Within r2SCAN+rVV10, Ba3Ga3As5 [R-3c] is found to have a 5p-projected electron count per Ba site in the occupied bands of 6.0, a Ba 5p-band center vs. VBM (occupied states) of -13.47 eV, a 4s-projected electron count per Ga site in the occupied bands of 1.1, a Ga 4s-band center vs. VBM (occupied states) of -6.98 eV, a 4p-projected electron count per Ga site in the occupied bands of 2.0 and a 4s-projected electron count per As site in the occupied bands of 1.6.
EuKO9P3 [P-6c2] was studied in DFT-r2SCAN, where its 3p-projected electron count per K site in the occupied bands equals 6.0, its K 3p-band center vs. VBM (occupied states) equals -15.98 eV, its 5d-projected electron count per Eu site in the occupied bands equals 0.7, its Eu 5d-band center vs. VBM (occupied states) equals -8.24 eV, its 4f-projected electron count per Eu site in the occupied bands equals 7.0 and its Eu 4f-band center vs. VBM (occupied states) equals -0.07 eV.
Within DFT-r2SCAN, BiGeO5Sc [C2/c] is found to have a 4s-projected electron count per Ge site in the occupied bands of 0.5, a Ge 4s-band center vs. VBM (occupied states) of -6.75 eV, a 4p-projected electron count per Ge site in the occupied bands of 1.0, a Ge 4p-band center vs. VBM (occupied states) of -3.98 eV, a 2p-projected electron count per O site in the occupied bands of 5.0 and an O 2p-band center vs. VBM (occupied states) of -2.26 eV.
B4HfNi [Pbam] was studied in DFT-r2SCAN, where its 5d-projected electron count per Hf site in the occupied bands equals 2.9, its centre of gravity of the occupied Hf 5d states with respect to the Fermi energy equals -4.59 eV, its 3d-projected electron count per Ni site in the occupied bands equals 8.7, its centre of gravity of the occupied Ni 3d states with respect to the Fermi energy equals -3.08 eV, its 2p-projected electron count per B site in the occupied bands equals 2.6 and its centre of gravity of the occupied B 2p states with respect to the Fermi energy equals -5.63 eV.
LaPPd [P6_3/mmc] was studied in DFT-r2SCAN, where its 3p-projected electron count per P site in the occupied bands equals 3.8 and its centre of gravity of the occupied P 3p states with respect to the Fermi energy equals -3.42 eV.
Within DFT-r2SCAN, AlTi9Zn2 [P4/mmm] is found to have a 3d-projected electron count per Ti site in the occupied bands of 3.0, a centre of gravity of the occupied Ti 3d states with respect to the Fermi energy of -1.16 eV, a 3d-projected electron count per Zn site in the occupied bands of 9.9, a centre of gravity of the occupied Zn 3d states with respect to the Fermi energy of -6.97 eV, a 3p-projected electron count per Al site in the occupied bands of 2.7 and a centre of gravity of the occupied Al 3p states with respect to the Fermi energy of -2.40 eV.
Ge3Sr2Zn [P6_3/mmc] was studied in DFT-r2SCAN, where its 3d-projected electron count per Zn site in the occupied bands equals 10, its centre of gravity of the occupied Zn 3d states with respect to the Fermi energy equals -7.67 eV, its 4s-projected electron count per Ge site in the occupied bands equals 1.6, its centre of gravity of the occupied Ge 4s states with respect to the Fermi energy equals -8.73 eV, its 4p-projected electron count per Ge site in the occupied bands equals 3.5 and its centre of gravity of the occupied Ge 4p states with respect to the Fermi energy equals -2.73 eV.
Within r2SCAN+rVV10, F2O2PTl [Cmcm] is found to have a 6s-projected electron count per Tl site in the occupied bands of 1.9, a Tl 6s-band center vs. VBM (occupied states) of -2.04 eV, a 6p-projected electron count per Tl site in the occupied bands of 0.4, a Tl 6p-band center vs. VBM (occupied states) of -3.55 eV, a 3p-projected electron count per P site in the occupied bands of 1.1 and a P 3p-band center vs. VBM (occupied states) of -5.22 eV.
Within r2SCAN+U, O12Pu3Rb5 [P-62m] is found to have a 4p-projected electron count per Rb site in the occupied bands of 5.9, a centre of gravity of the occupied Rb 4p states with respect to the Fermi energy of -10.33 eV, a 6d-projected electron count per Pu site in the occupied bands of 1.6, a centre of gravity of the occupied Pu 6d states with respect to the Fermi energy of -4.23 eV, a 5f-projected electron count per Pu site in the occupied bands of 4.7 and a centre of gravity of the occupied Pu 5f states with respect to the Fermi energy of -2.84 eV.
Within DFT-r2SCAN, Hf7Co2Sn2 [Imm2] is found to have a 5p-projected electron count per Sn site in the occupied bands of 3.0 and a centre of gravity of the occupied Sn 5p states with respect to the Fermi energy of -2.77 eV.
In3NiSc12 [P4/mmm] was studied in DFT-r2SCAN, where its 3d-projected electron count per Sc site in the occupied bands equals 1.9, its centre of gravity of the occupied Sc 3d states with respect to the Fermi energy equals -1.11 eV, its 3d-projected electron count per Ni site in the occupied bands equals 8.8, its centre of gravity of the occupied Ni 3d states with respect to the Fermi energy equals -1.77 eV, its 5s-projected electron count per In site in the occupied bands equals 1.3 and its centre of gravity of the occupied In 5s states with respect to the Fermi energy equals -5.83 eV.
CrF6Li2Sn [P1] was studied in r2SCAN+U, where its 2p-projected electron count per F site in the occupied bands equals 5.7 and its F 2p-band center vs. VBM (occupied states) equals -5.31 eV.
Within r2SCAN+rVV10, PdSbSnSr [Cmcm] is found to have a 4d-projected electron count per Pd site in the occupied bands of 9.4, a centre of gravity of the occupied Pd 4d states with respect to the Fermi energy of -3.51 eV, a 5s-projected electron count per Sn site in the occupied bands of 1.5, a centre of gravity of the occupied Sn 5s states with respect to the Fermi energy of -7.50 eV, a 5p-projected electron count per Sn site in the occupied bands of 2.9 and a centre of gravity of the occupied Sn 5p states with respect to the Fermi energy of -2.90 eV.
Ti3WMo2B4 [Amm2] was studied in DFT-r2SCAN, where its 2p-projected electron count per B site in the occupied bands equals 2.6 and its centre of gravity of the occupied B 2p states with respect to the Fermi energy equals -3.83 eV.
Within DFT-r2SCAN, Fe2InTh2 [Cmmm] is found to have a 5s-projected electron count per In site in the occupied bands of 1.2, a centre of gravity of the occupied In 5s states with respect to the Fermi energy of -5.51 eV, a 5p-projected electron count per In site in the occupied bands of 2.1 and a centre of gravity of the occupied In 5p states with respect to the Fermi energy of -1.80 eV.
Within DFT-r2SCAN, BiPtSe [P3m1] is found to have a 4p-projected electron count per Se site in the occupied bands of 4.4 and a centre of gravity of the occupied Se 4p states with respect to the Fermi energy of -3.41 eV.
Within r2SCAN+U, AlCoFeO4 [P4_122] is found to have a 2p-projected electron count per O site in the occupied bands of 5.2 and an O 2p-band center vs. VBM (occupied states) of -3.76 eV.
Within r2SCAN+U, K2Co(SO4)2·6H2O [P2_1/c] is found to have a 3p-projected electron count per S site in the occupied bands of 1.2, a S 3p-band center vs. VBM (occupied states) of -6.37 eV, a 2p-projected electron count per O site in the occupied bands of 5.0 and an O 2p-band center vs. VBM (occupied states) of -3.75 eV.
Within DFT-r2SCAN, BaSrCuGeSi2 [Fmmm] is found to have a 4p-projected electron count per Ge site in the occupied bands of 3.5, a centre of gravity of the occupied Ge 4p states with respect to the Fermi energy of -2.59 eV, a 3p-projected electron count per Si site in the occupied bands of 3.4 and a centre of gravity of the occupied Si 3p states with respect to the Fermi energy of -2.79 eV.
BCuS2 [P2_1] was studied in DFT-r2SCAN, where its 3d-projected electron count per Cu site in the occupied bands equals 9.7, its Cu 3d-band center vs. VBM (occupied states) equals -2.01 eV, its 2p-projected electron count per B site in the occupied bands equals 2.3, its 3p-projected electron count per S site in the occupied bands equals 4.5 and its S 3p-band center vs. VBM (occupied states) equals -4.25 eV.
Within DFT-r2SCAN, Au4Ba9Pt2 [P-3c1] is found to have a 5p-projected electron count per Ba site in the occupied bands of 6.0, a centre of gravity of the occupied Ba 5p states with respect to the Fermi energy of -14.31 eV, a 5d-projected electron count per Pt site in the occupied bands of 9.5, a centre of gravity of the occupied Pt 5d states with respect to the Fermi energy of -2.89 eV, a 5d-projected electron count per Au site in the occupied bands of 9.9 and a centre of gravity of the occupied Au 5d states with respect to the Fermi energy of -4.72 eV.
LaAg2Si2 [P4/nmm] was studied in DFT-r2SCAN, where its 5d-projected electron count per La site in the occupied bands equals 2.2, its centre of gravity of the occupied La 5d states with respect to the Fermi energy equals -2.51 eV, its 4f-projected electron count per La site in the occupied bands equals 0.2, its centre of gravity of the occupied La 4f states with respect to the Fermi energy equals -1.77 eV, its 4d-projected electron count per Ag site in the occupied bands equals 9.7 and its centre of gravity of the occupied Ag 4d states with respect to the Fermi energy equals -5.65 eV.
Na2NpPaTe4 [P2/m] was studied in r2SCAN+rVV10, where its 5s-projected electron count per Te site in the occupied bands equals 1.7, its centre of gravity of the occupied Te 5s states with respect to the Fermi energy equals -11.60 eV, its 5p-projected electron count per Te site in the occupied bands equals 4.6 and its centre of gravity of the occupied Te 5p states with respect to the Fermi energy equals -3.23 eV.
Within DFT-r2SCAN, Bi2K2O5 [P1] is found to have a 2p-projected electron count per O site in the occupied bands of 5.0 and an O 2p-band center vs. VBM (occupied states) of -1.65 eV.